When ZrSc4N5 (space group Immm) is calculated with r2SCAN, the L* value is 46, the a* is -7, the CIELAB yellow-blue coordinate b* is -20 and the CIELAB chroma is 21.

When a (100)-oriented surface of Pr2SiO4CN2 (space group P-1) (terminated by N over Pr) is calculated with r2SCAN (remark: 4f levels left out), the calculated surface electronic gap is 3.36 eV.

When a Schottky defect in barium sulphide (BaS) (rock-salt) is calculated with r2SCAN (remark: not checked against measurements), the ΔEf in the infinite-separation limit with full formal charges is 4.74 eV.

We ran r2SCAN on TiVMo2 (space group F-43m) and found that its ε2^inter(0.5 eV) is 136, its ε2^inter(0.75 eV) is 85, its ε2^inter(1 eV) is 48, its ε2^inter(1.25 eV) is 29, its ε2^inter(1.5 eV) is 25 and its ε2^inter(2 eV) is 27.

When SrAg2TlCl8 (space group P2/m) is calculated with HSE06, the largest magnitude of the magnetisation integrated over one Ag-centred atomic sphere is 0.21 μB and the largest magnitude of the magnetisation integrated over one Cl-centred atomic sphere is 0.14 μB.

When NpCrSe4 (space group P2/m) is calculated with HSE06, the calculated minimum vertical gap between the valence and conduction bands is 1.09 eV.

We ran r²SCAN, corrected for spin-orbit coupling on Cd2SrSb2 (space group P-3m1) and found that its calculated minimum vertical gap between the valence and conduction bands is 0.20 eV.

When NbTa4Se10 (space group R3m) is calculated with r²SCAN+rVV10, the calculated band gap with SOC is 0.00 eV.

When CsMnS3C3N3 (space group P21/c) is calculated with r2SCAN, the zz component of the Cs electric-field-gradient tensor in its principal axis system is -3.83 ×10²¹ V/m², the asymmetry parameter of the electric field gradient at Cs is 0.48, the absolute value of the nuclear quadrupole coupling constant of cesium is 0.318 MHz and the highest NQR transition frequency for Cs is 0.066 MHz.

When LuHCl2 (space group P63/mmc) is calculated with r²SCAN+rVV10, the basal-plane hole effective mass is 1.6 m0 and the m*h,∥c is 0.95 m0.

We ran r2SCAN on Ba3CaTa2O9 (space group P-3m1) and found that its bulk modulus B is 136 GPa.

We ran HSE06 with spin–orbit coupling on n-type carriers in 2H-molybdenum sulfide selenide (space group P63mc) and found that its largest ratio of power factor to scattering time at 300 K is 31 ×10¹⁰ W/(m K² s), its largest ratio of power factor to scattering time at 600 K is 76 ×10¹⁰ W/(m K² s) and its largest ratio of power factor to scattering time at 900 K is 110 ×10¹⁰ W/(m K² s).

When HfSr4O6 (space group R-3c) is calculated with r2SCAN, the √⟨u²⟩ per Cartesian component for Sr at 298 K is 0.086 angstrom, the √⟨u²⟩ per Cartesian component for Hf at 298 K is 0.064 angstrom and the √⟨u²⟩ per Cartesian component for O at 298 K is 0.092 angstrom.

When YAsS4 (space group P-1) is calculated with r²SCAN+rVV10 shifted to the HSE06 gap, the principal index of refraction at λ = 589 nm with vibration direction 31° from c is 2.40, the principal refractive index at 589 nm (25° from b) is 2.51 and the refractive index n for 589 nm light polarised nearly normal to the b–c plane is 2.63.

We ran r2SCAN on GeSi (space group C2/m) and found that its bulk/shear modulus ratio is 1.44, its speed of longitudinal sound waves is 6.31 km s⁻¹, its transverse sound velocity is 3.79 km s⁻¹, its average acoustic velocity is 4.19 km s⁻¹, its Debye temperature θD is 445 K and its κL,min is 0.99 W m⁻¹ K⁻¹.

When GaIrRuHf (space group F-43m) is calculated with PET-OMAD-S (machine-learned potential), the Hill shear modulus is 104.1 GPa, the Young's modulus E in the Hill approximation is 269.6 GPa, the C11 is 351.2 GPa, the C12 is 152.9 GPa, the C44 is 107.5 GPa and the Poisson's ratio (Voigt–Reuss–Hill average) is 0.295.